{"compound": "tetragonal La5SbS4", "space_group": "No. 139", "method": "r2SCAN+rVV10", "orbital-resolved DOS at E_F for La 5d (eV⁻¹ per La atom)": 0.66, "orbital-resolved DOS at E_F for La 4f (eV⁻¹ per La atom)": 0.16, "orbital-resolved DOS at E_F for Sb 5s (eV⁻¹ per Sb atom)": 0.002, "orbital-resolved DOS at E_F for Sb 5p (eV⁻¹ per Sb atom)": 0.085, "orbital-resolved DOS at E_F for S 3p (eV⁻¹ per S atom)": 0.059}
{"compound": "tetragonal Ti4In2C", "space_group": "No. 141", "method": "r2SCAN meta-GGA", "orbital-resolved DOS at E_F for Ti 3d (eV⁻¹ per Ti atom)": 0.63, "orbital-resolved DOS at E_F for In 5s (eV⁻¹ per In atom)": 0.011, "orbital-resolved DOS at E_F for In 5p (eV⁻¹ per In atom)": 0.092, "orbital-resolved DOS at E_F for C 2p (eV⁻¹ per C atom)": 0.036}
{"compound": "Ti2RuIr", "space_group": "Fm-3m", "method": "r2SCAN meta-GGA", "orbital-resolved DOS at E_F for Ti 3d (eV⁻¹ per Ti atom)": 1.00, "orbital-resolved DOS at E_F for Ru 4d (eV⁻¹ per Ru atom)": 0.86, "orbital-resolved DOS at E_F for Ir 5d (eV⁻¹ per Ir atom)": 0.75}
{"compound": "tetragonal HfTi2Pd2", "space_group": "No. 139", "method": "r2SCAN meta-GGA", "orbital-resolved DOS at E_F for Hf 5d (eV⁻¹ per Hf atom)": 1.09, "orbital-resolved DOS at E_F for Ti 3d (eV⁻¹ per Ti atom)": 0.55, "orbital-resolved DOS at E_F for Pd 4d (eV⁻¹ per Pd atom)": 0.21}
{"compound": "CrZn3", "space_group": "I4/mmm", "method": "r2SCAN meta-GGA", "orbital-resolved DOS at E_F for Cr 3d (eV⁻¹ per Cr atom)": 0.56, "orbital-resolved DOS at E_F for Zn 3d (eV⁻¹ per Zn atom)": 0.008}
{"compound": "orthorhombic Hf2PtZn", "space_group": "No. 38", "method": "r2SCAN meta-GGA", "orbital-resolved DOS at E_F for Hf 5d (eV⁻¹ per Hf atom)": 0.97, "orbital-resolved DOS at E_F for Pt 5d (eV⁻¹ per Pt atom)": 0.23, "orbital-resolved DOS at E_F for Zn 3d (eV⁻¹ per Zn atom)": 0.024}
{"compound": "tetragonal Ni12P5", "method": "r2SCAN meta-GGA", "orbital-resolved DOS at E_F for Ni 3d (eV⁻¹ per Ni atom)": 0.56, "orbital-resolved DOS at E_F for P 3p (eV⁻¹ per P atom)": 0.35}
{"compound": "rhombohedral Sr2CaPt7Al2", "space_group": "No. 166", "method": "r2SCAN meta-GGA", "orbital-resolved DOS at E_F for Sr 4d (eV⁻¹ per Sr atom)": 0.30, "orbital-resolved DOS at E_F for Ca 3d (eV⁻¹ per Ca atom)": 0.16, "orbital-resolved DOS at E_F for Pt 5d (eV⁻¹ per Pt atom)": 0.26, "orbital-resolved DOS at E_F for Al 3p (eV⁻¹ per Al atom)": 0.37}